Computed values

[DFT (PBE)] Hf2CrMoN4 [P4mm] (remark: not the ground state): unit cell volume (Z = 1) = 86.07 Å³
[MACE-MPA-0 (machine-learned potential)] Mg2LaNbO6 [R3]: unit cell volume (hexagonal axes) = 375.4 Å³, number of atoms in the cell = 30
[PET-OMAD-S (machine-learned potential)] W2N [P63/mmc]: unit cell volume = 71.70 Å³, number of formula units Z = 2
[DFT (PBEsol)] CaAgMgSi2 [No. 119]: unit cell volume (10 atoms) = 193.5 Å³
[PET-OMat-S (machine-learned potential)] chalcopyrite cadmium tin arsenide: unit cell volume = 473.7 Å³, number of formula units Z = 4
[DFT (r2SCAN)] Ba2LaHg2Zn [No. 123]: unit cell volume = 197.9 Å³, number of atoms in the cell = 6
[DFT (r2SCAN)] Li3ErAs2 [No. 164]: unit cell volume (6 atoms) = 102.6 Å³, volume per atom = 17.10 Å³
[DFT (r2SCAN)] CoNi4Cu2 [No. 12]: unit cell volume = 151.1 Å³, number of formula units Z = 2
[LAK] Ba2PbSiSe6 [C2]: unit cell volume = 660.9 Å³, number of formula units Z = 2
[r2SCAN+D4] lithium bismuthate (LiBiO3) [No. 148]: unit cell volume (hexagonal axes) = 366.3 Å³, number of atoms in the cell = 30
[PET-OMat-S (machine-learned potential)] Nb5Te4 [No. 87]: unit cell volume (18 atoms) = 408.7 Å³
[r2SCAN+rVV10] Pb2SnCl6 [R-3m]: unit cell volume (hexagonal axes) = 810.8 Å³, number of atoms in the cell = 27
[DFT (r2SCAN)] Sr4HfRu3O12 [No. 14]: unit cell volume (40 atoms) = 500.4 Å³
[r2SCAN+rVV10] LiLaCl4 [I41/a]: unit cell volume (24 atoms) = 584.6 Å³
[DFT (r2SCAN)] Hf2NbGa2 [No. 127]: unit cell volume = 183.4 Å³, number of atoms in the cell = 10
[DFT (PBEsol)] SnZnSSe [No. 10]: unit cell volume (8 atoms) = 166.2 Å³
[DFT (PBEsol)] Ce2FeRuSi2 [P-4m2]: unit cell volume = 110.5 Å³, number of atoms in the cell = 6
[DFT (r2SCAN)] Ta6Nb5Au [Immm]: unit cell volume = 430.3 Å³, number of formula units Z = 2, volume per atom = 17.93 Å³
[DFT (PBE)] Ni2CuIn3 [No. 65]: unit cell volume = 216.9 Å³, number of atoms in the cell = 12, volume per atom = 18.07 Å³
[HISS] Cu2HgGeTeSSe2 [No. 1]: unit cell volume = 188.3 Å³, number of formula units Z = 1
[BEEF-vdW] selenium dioxide (SeO2) [No. 19] (remark: doubtful: it relaxed to a cell whose proportions differ from the given one's by over 8%): unit cell volume = 205.7 Å³, number of formula units Z = 4
[PBE+U] Be2EuSm4Zn3 [No. 123]: unit cell volume (10 atoms) = 236.1 Å³
[r2SCAN+rVV10] CHO [No. 2]: unit cell volume = 268.5 Å³, number of atoms in the cell = 30
[r2SCAN+rVV10] TlHg2InTe4 [No. 121]: unit cell volume (16 atoms) = 536.5 Å³, volume per atom = 33.53 Å³